ScHfAg (001) surface in Pnma, film 18.1 angstroms in thickness | HSE03 (remark: doubtful: it includes the strain energy of another functional's geometry) | specific surface energy: 2.18 J/m²
PbSb2O6-type calcium metaantimonate (0001) surface in P-31m | r2SCAN+rVV10 | specific surface energy: 1.07 J/m²
ordered AgCl0.5Br0.5 (100) surface in Fmm2, film 16.8 angstroms in thickness | N12-SX (remark: doubtful: it includes the strain energy of another functional's geometry) | specific surface energy: 0.06 J/m²
calcium ferrite-type CaAl2O4 (101) surface | r2SCAN+rVV10 | specific surface energy: 1.96 J/m²
TmRuGe in Pnma, (100) surface, ending in Tm over Ru | DFT (r2SCAN) | specific surface energy: 1.76 J/m²
YNiTl (101) surface in Pmma, NM calculation | DFT (r2SCAN) | specific surface energy: 1.12 J/m²
V5Ge3 (110) surface in I4/mcm | DFT (r2SCAN) | specific surface energy: 2.00 J/m²
CuAu3Te4 in C2/m, (11-4) surface | r2SCAN+rVV10 | specific surface energy: 0.23 J/m²
BaCu9Ge4 (001) surface in I4/mcm, terminated by half a layer of Ba, with 2 Cu beneath | DFT (r2SCAN) | specific surface energy: 1.02 J/m²
Mg3W2Mo3N10 in Cmcm, (112) surface | DFT (r2SCAN) | specific surface energy: 1.38 J/m²
Hf7ZrO16 in I-4m2, (103) surface | r2SCAN+rVV10 | specific surface energy: 1.88 J/m²
ZrMo4 in I4/m, (100) surface, 14.3 Å film | HSEsol (remark: doubtful: it includes the strain energy of another functional's geometry) | specific surface energy: 2.95 J/m²
La11V4O26 (11-2) surface in P-1, terminated by 6 O, with 2 O beneath | DFT (r2SCAN) | specific surface energy: 0.68 J/m²
wittichenite (BiCu3S3), (101) surface plane | r2SCAN+rVV10 (remark: perhaps lowered by a distortion) | specific surface energy: 0.56 J/m²
Hg2GeSiP4 (211) surface in I-4 | DFT (r2SCAN) | specific surface energy: 0.69 J/m²
ordered Cd0.75Zn0.25O (021) surface in Cmmm | DFT (r2SCAN) | specific surface energy: 0.64 J/m²
Ruddlesden–Popper Sr3Ti2O7 (101) surface in I4/mmm, terminated by half a layer of O, with TiO, O and Sr beneath | DFT (r2SCAN) | specific surface energy: 1.25 J/m²
KNaPrNbO5 (001) surface in P4/nmm, terminated by half a layer of K, with O beneath | DFT (r2SCAN) | specific surface energy: 0.63 J/m²
Ba2Sb2O7 (211) surface in Imma | DFT (r2SCAN) | specific surface energy: 1.12 J/m²
RuPtO4 (010) surface in P2_1/c, film 6.7 angstroms in thickness | r2SCAN+SOC (remark: doubtful: it includes the strain energy of another functional's geometry) | specific surface energy: 1.84 J/m²
C16H14FeN6S4 (10-1) surface in P-1, S-terminated, with S (out of CS), C (out of CS), H, C and H3N beneath | r2SCAN+rVV10 | specific surface energy: 0.22 J/m²
Cs3Al3OSe4S in P21/c, (101) surface | DFT (r2SCAN) | specific surface energy: 0.21 J/m²
Zr4N in Cmce, (110) surface | r2SCAN+rVV10 | specific surface energy: 2.26 J/m²
TlVMoO6 (10-1) surface in P-1 | DFT-PBEsol | specific surface energy: 0.26 J/m²
β-nickel pyroarsenate (110) surface, terminated by 2 O, with Ni beneath | r2SCAN+U | specific surface energy: 0.65 J/m²
HoFe2B2 (001) surface in I4/mmm | DFT (r2SCAN) | specific surface energy: 2.21 J/m²
LiHgPS4 (123) surface in I-4 | DFT (r2SCAN) | specific surface energy: 0.27 J/m²
TiO in P-62m, (10-10) surface, ending in half a plane of TiO over Ti | DFT (r2SCAN) | specific surface energy: 2.29 J/m²
MgMn2S4 (103) surface in I4_1/amd | DFT (r2SCAN) (remark: may be polar) | specific surface energy: 0.55 J/m²
Pb3SnO6 in R-3, (11-20) surface, 5.9 Å film | hybrid DFT (HSE06) | specific surface energy: 0.39 J/m²
Chevrel phase TmMo6Se8 (10-11) surface, terminated by half a layer of Tm, with Se beneath | DFT (r2SCAN) | specific surface energy: 0.38 J/m²
ScIrBi (110) surface in F-43m, film 9.0 angstroms in thickness | PET-OMAD-S (machine-learned potential) | specific surface energy: 1.09 J/m²